According to r2SCAN, intermetallic RuRh2Pt2 (Immm) has an energy above the convex hull of 27 meV atom⁻¹, a cohesive energy per atom of 5.72 eV per atom, a DOS at the Fermi level of 1.23 per eV per atom, a bare linear specific-heat coefficient γb of 14.50 mJ/(mol K²), a density of 16.19 g/cm³ and an E_form (SOC) of -0.013 eV per atom.
As measured, AlH3 (hexagonal, R-3c) has a standard entropy of 30 J/(mol K) (298.15 K). At the r2SCAN level, AlH3 (Cmcm) shows a S_vib(50 K) of 0.8 J/(mol K), a S_vib(100 K) of 5.2 J/(mol K), a S_vib(200 K) of 16.8 J/(mol K), a S_vib(298 K) of 29.6 J/(mol K), a S_vib(600 K) of 66.4 J/(mol K) and a S_vib(1000 K) of 105.2 J/(mol K).
At the r2SCAN level, intermetallic Sc6Pd5Au (Cmmm) shows an energy above the convex hull of 4 meV atom⁻¹, a cohesive energy per atom of 4.90 eV per atom, a DOS at the Fermi level of 0.63 per eV per atom, a bare linear specific-heat coefficient γb of 17.8 mJ/(mol K²), a density of 7.62 g/cm³ and an E_form (SOC) of -0.900 eV per atom.
According to r2SCAN, intermetallic CrMnCo4 (C2/m) has an energy above the convex hull of 159 meV atom⁻¹, a cohesive energy per atom of 4.19 eV per atom, a DOS at the Fermi level of 0.59 per eV per atom, a bare linear specific-heat coefficient γb of 8.28 mJ/(mol K²) and a density of 8.13 g/cm³.
According to PBEsol+DMFT, the vanadium molybdenum sulfide V2MoS6 (P-1) (in the unit cell of V2MoSe6) has an electronic specific heat coefficient of 34.965 mJ/(mol K²).
At the r2SCAN level, the molybdenum palladium nitride Mo3Pd2N (P4_132) shows an energy above the convex hull of 0.0 meV atom⁻¹, a cohesive energy per atom of 5.22 eV per atom, a DOS at the Fermi level of 0.27 per eV per atom, a bare linear specific-heat coefficient γb of 3.84 mJ/(mol K²) and a density of 10.76 g/cm³.
According to PBEsol+DMFT, Hf2TaNbS4Se4 (C2/m) has an electronic specific heat coefficient of 13.16 mJ/(mol K²).
At the r2SCAN level, La2CuN2 (I4/mmm) shows an energy above the convex hull of 57 meV atom⁻¹, a cohesive energy per atom of 5.43 eV per atom, a DOS at the Fermi level of 0.30 per eV per atom, a bare linear specific-heat coefficient γb of 3.55 mJ/(mol K²) and a density of 7.06 g/cm³.